Calculated properties

Calculations on Co2Ni3Cu2 [R3m] with PBE yield a unit-cell volume (hexagonal axes) of 234.7 Å³ and a number of atoms in the cell of 21. Calculations on Fe2Ge2Th [I4/mmm] with r2SCAN yield a unit-cell volume (10 atoms) of 176.4 Å³ and a volume per atom of 17.64 Å³. With GFN1-xTB (tight binding), we obtain for CSi7 [P-4m2] a unit-cell volume (Z = 1) of 150.5 Å³. With r2SCAN, we obtain for B7AsP6 [R3m] a unit-cell volume (hexagonal axes, Z = 6) of 1004 Å³. With r2SCAN, we obtain for CoS6Ti3 [R-3] a unit-cell volume (hexagonal axes, 30 atoms) of 514.8 Å³ and a volume per atom of 17.16 Å³. Calculations on ordered Zr0.5Ti0.5S3 [Pm] with GFN1-xTB (tight binding) (remark: doubtful: it relaxed to a cell whose proportions differ from the given one's by over 8%) yield a unit-cell volume of 139.6 Å³ and a number of atoms in the cell of 8. With PBEsol, we obtain for AuBiO2 [C2/m] a unit-cell volume (Z = 4) of 283.3 Å³. With SCAN+rVV10, we obtain for BiGaO6S [P312] a unit-cell volume of 100.7 Å³ and a number of formula units Z of 1. Calculations on MgNiSb [Pnma] with r²SCAN+rVV10 yield a unit-cell volume (Z = 4) of 217.4 Å³. With SevenNet-l3i5 (machine-learned potential), we obtain for cubic potassium metatantalate a unit-cell volume (5 atoms) of 65.48 Å³ and a volume per atom of 13.10 Å³. With r²SCAN+U, we obtain for Ni2O5Zn2 [R-3m] a unit-cell volume (hexagonal axes, 27 atoms) of 258.9 Å³. Calculations on GeIrV [P-42m] with r2SCAN yield a unit-cell volume of 198.0 Å³, a number of atoms in the cell of 12 and a volume per atom of 16.50 Å³. With optPBE-vdW, we obtain for Cu2MgS2SeSiTe [Cm] a unit-cell volume (16 atoms) of 356.6 Å³. Calculations on HgPb3S2Se2 [Pmm2] with LDA yield a unit-cell volume (Z = 1) of 198.8 Å³. Calculations on BaSrIn2 [R3m] with SOGGA yield a unit-cell volume (hexagonal axes) of 439.3 Å³ and a number of formula units Z of 3. Calculations on antifluorite dilithium polonide with HSE06 yield a unit-cell volume (12 atoms) of 297.3 Å³.